First-principles data

compound & space group & method & result \\
\hline
YP & #216 & r2SCAN+rVV10 & unit cell volume 246.7 Å³; number of atoms in the cell 8 \\
Ni$_{5}$Fe$_{4}$Mn & #83 & PBEsol & conventional cell volume 107.7 Å³; number of atoms in the cell 10; volume per atom 10.77 Å³ \\
Zn$_{5}$BeSe$_{6}$ & #156 & PET-MAD-S 1.6 (machine-learned potential) & volume of the conventional unit cell 262.3 Å³; number of formula units Z 1; volume per atom 21.86 Å³ \\
V3MoSe2Te6 & P3m1 & rVV10 & cell volume (12 atoms) 301.7 Å³ \\
PbCs$_{2}$Se$_{3}$ & #12 & WC & unit cell volume 945.4 Å³; number of atoms in the cell 24; volume per atom 39.39 Å³ \\
SiP & #160 & MACE-MPA-0+D3(BJ) (machine-learned potential) & unit-cell volume (hexagonal axes, Z = 6) 240.1 Å³ \\
Al$_{5}$Ni$_{2}$Zr & #139 & SOGGA & conventional cell volume 228.9 Å³; number of formula units Z 2 \\
Bi$_{6}$GaSr$_{11}$Sb$_{3}$ & #45 & r2SCAN+rVV10 & unit-cell volume (84 atoms) 2931 Å³ \\
ε-Hf$_{3}$N$_{2}$ & - & PBEsol & unit-cell volume (hexagonal axes, Z = 3) 204.2 Å³; volume per atom 13.61 Å³ \\
Sr$_{2}$BiZnO$_{5}$ & Cmc2$_{1}$ & r2SCAN & cell volume V 519.8 Å³; number of formula units Z 4; volume per atom 14.44 Å³ \\
Cr$_{2}$FeLiO$_{8}$ & #12 & r2SCAN+U & cell volume 286.1 Å³; number of atoms in the cell 24 \\
ZnBi$_{12}$O$_{20}$ sillenite & - & r2SCAN & unit cell volume (66 atoms) 1027 Å³ \\